Crystal, Symmetry, Method, Result
FeCo5Al4, P4/mmm, r2SCAN, 3d-projected local density of states at the Fermi level per eV per iron atom 0.073; 3d-projected local density of states at the Fermi level per eV per cobalt atom 0.27; 3p-projected local density of states at the Fermi level per eV per aluminum atom 0.10
BaW6O18, C2/m, r2SCAN+U, 5d-projected local density of states at the Fermi level per eV per barium atom 0.008; 5d-projected local density of states at the Fermi level per eV per tungsten atom 0.38; 2p-projected local density of states at the Fermi level per eV per oxygen atom 0.029
TiNbMnCo, P4mm, r2SCAN, 3d-projected local density of states at the Fermi level per eV per titanium atom 0.63; 4d-projected local density of states at the Fermi level per eV per niobium atom 0.79; 3d-projected local density of states at the Fermi level per eV per manganese atom 0.48; 3d-projected local density of states at the Fermi level per eV per cobalt atom 0.35
HfZrTi2P2, I4mm, r2SCAN, 5d-projected local density of states at the Fermi level per eV per hafnium atom 0.33; 4d-projected local density of states at the Fermi level per eV per zirconium atom 0.37; 3d-projected local density of states at the Fermi level per eV per titanium atom 0.79; 3p-projected local density of states at the Fermi level per eV per phosphorus atom 0.048
SbAs2Se6, C2/c, r2SCAN+rVV10, 5s-projected local density of states at the Fermi level per eV per antimony atom 0.27; 5p-projected local density of states at the Fermi level per eV per antimony atom 0.073; 4s-projected local density of states at the Fermi level per eV per arsenic atom 0.056; 4p-projected local density of states at the Fermi level per eV per arsenic atom 0.061; 4p-projected local density of states at the Fermi level per eV per selenium atom 0.31
Ba4TeSeI2, P2/m, r2SCAN+rVV10, 5d-projected local density of states at the Fermi level per eV per barium atom 0.83; 5s-projected local density of states at the Fermi level per eV per tellurium atom 0.001; 5p-projected local density of states at the Fermi level per eV per tellurium atom 0.048; 4p-projected local density of states at the Fermi level per eV per selenium atom 0.031; 5p-projected local density of states at the Fermi level per eV per iodine atom 0.041
CeZnAsO, P4/nmm, r2SCAN, 5d-projected local density of states at the Fermi level per eV per cerium atom 0.008; 4f-projected local density of states at the Fermi level per eV per cerium atom 0.23; 3d-projected local density of states at the Fermi level per eV per zinc atom 0.00; 4s-projected local density of states at the Fermi level per eV per arsenic atom 0.001; 4p-projected local density of states at the Fermi level per eV per arsenic atom 0.007; 2p-projected local density of states at the Fermi level per eV per oxygen atom 0.006
Sr2RhIrN2, Pmmm, r2SCAN, 4d-projected local density of states at the Fermi level per eV per strontium atom 0.14; 4d-projected local density of states at the Fermi level per eV per rhodium atom 0.55; 5d-projected local density of states at the Fermi level per eV per iridium atom 0.44; 2p-projected local density of states at the Fermi level per eV per nitrogen atom 0.23
SrPt3Ge, I4mm, r2SCAN, 4d-projected local density of states at the Fermi level per eV per strontium atom 0.19; 5d-projected local density of states at the Fermi level per eV per platinum atom 0.17; 4s-projected local density of states at the Fermi level per eV per germanium atom 0.032; 4p-projected local density of states at the Fermi level per eV per germanium atom 0.37
Ti4NiRh, P4/mmm, r2SCAN, 3d-projected local density of states at the Fermi level per eV per titanium atom 0.56; 3d-projected local density of states at the Fermi level per eV per nickel atom 0.47; 4d-projected local density of states at the Fermi level per eV per rhodium atom 0.24
BaLaIr4Ge4, P4/mmm, r2SCAN, 5d-projected local density of states at the Fermi level per eV per barium atom 0.66; 5d-projected local density of states at the Fermi level per eV per lanthanum atom 1.21; 4f-projected local density of states at the Fermi level per eV per lanthanum atom 0.078; 5d-projected local density of states at the Fermi level per eV per iridium atom 0.36; 4s-projected local density of states at the Fermi level per eV per germanium atom 0.027; 4p-projected local density of states at the Fermi level per eV per germanium atom 0.25
RhCuSb6, C2/m, r2SCAN+rVV10, 4d-projected local density of states at the Fermi level per eV per rhodium atom 0.37; 3d-projected local density of states at the Fermi level per eV per copper atom 0.26; 5s-projected local density of states at the Fermi level per eV per antimony atom 0.062; 5p-projected local density of states at the Fermi level per eV per antimony atom 0.35